crystal; space group; system; functional; result
Rb₅Cs₃H₈; R3̄m; -; HSE06 hybrid DFT; "calculated lowest direct bandgap 3.19 eV; calculated SOC-corrected band gap 3.19 eV"
CsBiGeS4; P21/c; -; PBE0; E_form -0.73 eV/atom
Rh₂Sr₃Ge₇; Cmmm; -; r2SCAN meta-GGA; "principal EFG component Vzz at the Rh site -3.15 ×10²¹ V/m²; quadrupole asymmetry parameter for rhodium 0.31"
C₂H₁₀CeCl₃O₃; P1̄; -; r2SCAN+rVV10; "absolute difference between majority- and minority-spin VBM energies 2.62 eV; CBM offset between the two spin channels 0.85 eV"
BaSb₂B₄O₁₂; C2/c; -; r2SCAN meta-GGA; E_form -2.36 eV/atom
SnCrPdO₆; P4₂nm; -; r2SCAN meta-GGA; "principal EFG component Vzz at the Cr site -9.16 ×10²¹ V/m²; quadrupole asymmetry parameter for chromium 0.35; modulus of the chromium nuclear quadrupole coupling e²Qq/h 33.2 MHz; highest nuclear quadrupole resonance frequency of chromium 16.9 MHz; principal EFG component Vzz at the Sn site 6.26 ×10²¹ V/m²; quadrupole asymmetry parameter for tin 0.51"
CoPt12Sn3; P4/mmm; 119Sn Mössbauer spectrum; r2SCAN meta-GGA; site-averaged isomer shift δIS (CaSnO₃ or SnO₂ reference) 1.42 mm/s
orthorhombic BaTiO₃(100)/cubic GeTe(100) interface; -; -; r2SCAN+rVV10; "W_sep 0.70 J/m2; shortest nearest-neighbour distance across the interface 2.97 angstrom; interfacial dipole 0.79 eV"
ZnSrSi₂; Cmcm; -; r2SCAN meta-GGA; "modulus of rigidity 40.3 GPa; Young's modulus E 100 GPa; Poisson's ratio σ 0.24; ρ 4.22 g cm⁻³; B 63.0 GPa"
Fe₂WMoTa₄; P4/mmm; superlattice, 1/1 stacking; WC; net magnetic moment μ 0.15 μB/atom
Mg3MoN4; Pmn21; at 600 K; r2SCAN meta-GGA; "median MFP of heat-carrying phonons 58 nm; median vg of heat-carrying phonons 4.0 km/s; median lifetime of heat-carrying phonons 13 ps"
BaRh2Ge2; I4/mmm; -; r2SCAN meta-GGA; "modulus of rigidity 43.3 GPa; Young's modulus E 108 GPa; Poisson's ratio σ 0.25; ρ 7.58 g cm⁻³; B 63.1 GPa; elastic anisotropy (universal index) 1.1"
Mg₃Te₂Se; Cc; point defect Seᵢ, under the most favorable growth conditions for the defect; r2SCAN+rVV10 with HSE06 band edges; "defect formation energy of the +2 charge state for EF at the valence band edge 1.41 eV; defect formation energy of the +1 charge state for EF at the valence band edge 1.45 eV; defect formation energy of the 0 charge state for EF at the valence band edge 2.00 eV; defect formation energy of the -1 charge state for EF at the valence band edge 4.47 eV; defect formation energy of the -2 charge state for EF at the valence band edge 6.72 eV"
Ir₂Rh₉Ni; P4/mmm; 193Ir Mössbauer spectrum; r2SCAN meta-GGA; Ir isomer shift relative to Ir metal 0.71 mm/s
Zn₂Gd₂SbAsO₂; P4mm; -; r2SCAN meta-GGA; "Sb 5s orbital occupancy per atom 1.7; occupied Sb 5s band center relative to the valence band maximum -9.54 eV; Sb 5p orbital occupancy per atom 4.4; occupied Sb 5p band center relative to the valence band maximum -2.73 eV; As 4s orbital occupancy per atom 1.7; occupied As 4s band center relative to the valence band maximum -11.30 eV"
VYKBr₆; P3̄1c; -; r2SCAN+U+rVV10; "energy above the hull (EAH) 30 meV atom⁻¹; ρ 3.68 g cm⁻³"